DFT results

With DFT-r2SCAN, we obtain for RbBiOF2 (No. 129) a total magnetic moment of 0.00 μB per formula unit.
Calculations on Bi3Te2S2 (No. 166) with r²SCAN+rVV10 yield a total magnetic moment of 0.00 μB per formula unit.
With DFT-PBE, we obtain for ScTiSi (No. 189) a total magnetic moment per formula unit of 0.00 μB.
Calculations on Fe2CoPt (No. 187) with optB88-vdW (remark: another spin order may be lower) yield a M_tot per f.u. of 7.36 μ_B.
Calculations on NiCu4Zn4 (No. 139) with DFT-r2SCAN yield a magnetic moment of 0.00 μB per formula unit.
Calculations on GaRuO4 (No. 18) with DFT-r2SCAN yield a magnetic moment per formula unit of 0.00 μB.
With PBE+U, we obtain for EuPt8NiAl2 (No. 141) (remark: another spin order may be lower) a net moment per formula unit of 6.76 μB.
Calculations on GdPtSi (I41md) with DFT-r2SCAN (remark: other calculations of this phase find no net moment) yield a magnetic moment of 7.30 μB per formula unit.
With DFT-r2SCAN, we obtain for α-chromium oxide hydroxide (No. 166) a net moment of 0.00 μB/formula unit.
With r²SCAN+U, we obtain for K2GeV3O10 (No. 33) (remark: the magnetic order is undecided) a net moment of 0.00 μB/formula unit.
Calculations on CsCoBr4 (No. 98) with r²SCAN+U+rVV10 yield a total spin moment of 0.00 μB per formula unit.
Calculations on EuIr2Ga2 (P4/nmm) with PBE+U yield a total spin moment of 0.00 μB per formula unit.
With vdW-DF2, we obtain for La3Si2 (No. 127) a M_tot per f.u. of 0.00 μ_B.
With r²SCAN+rVV10, we obtain for SnBH3S (No. 156) a total magnetic moment of 0.00 μB/formula unit.
With HSE06+D3, we obtain for Cu2HgSiTe4 (I-42m) a net magnetic moment of 0.00 μB per formula unit.
With r²SCAN+rVV10, we obtain for RbOsCl6 (C2/c) a total spin moment of 0.00 μB per formula unit.
With DFT-r2SCAN, we obtain for Ba(SCN)Cl (No. 11) a net magnetic moment of 0.00 μB/formula unit.
With r²SCAN+rVV10, we obtain for KPuCl6 (No. 12) a net magnetic moment of 0.00 μB/formula unit.
With DFT-r2SCAN, we obtain for Sn6As4OS (No. 6) a magnetic moment of 0.00 μB per formula unit.
With DFT-PBEsol, we obtain for PbMn2SeTe2 (No. 156) (remark: not the ground state) a M_tot of 9.70 μB per formula unit.
Calculations on Mn3(BO3)2 (C2/m) with r²SCAN+U yield a magnetic moment of 0.00 μB/formula unit.
With r²SCAN+rVV10, we obtain for Li3LaSb2 (P-3m1) a total spin moment per formula unit of 0.00 μB.
With r²SCAN+U, we obtain for Ni8CrGe7Te8O48 (P1) a magnetic moment of 0.00 μB per formula unit.
Calculations on Sc4Ni2In3Si (I4/mmm) with DFT-r2SCAN yield a total spin moment of 0.00 μB/formula unit.
Calculations on Ba4TiRuO8 (No. 65) with DFT (LDA) (remark: another spin order may be lower) yield a total spin moment per formula unit of 2.00 μB.
With r²SCAN+U+rVV10, we obtain for CoCr2Br6 (No. 34) a magnetic moment per formula unit of 5.00 μB.
With DFT-HSE06, we obtain for FeZrF6 (No. 225) (remark: other calculations of this phase find no net moment) a net moment of 4.0 μB/formula unit.
With r²SCAN+U+rVV10, we obtain for CdTi2Cl6 (C2) a net moment per formula unit of 0.00 μB.
With DFT-r2SCAN, we obtain for Mg2IrPt9 (No. 123) a net moment per formula unit of 1.79 μB.
With DFT-r2SCAN, we obtain for BaTi4Cu2 (No. 136) a net magnetic moment of 0.00 μB per formula unit.
With DFT-r2SCAN, we obtain for gamma-CuTi-type TiAg a net magnetic moment of 0.00 μB per formula unit.
With DFT-r2SCAN, we obtain for Sr6GaN5 (P63/mcm) a magnetic moment of 0.00 μB per formula unit.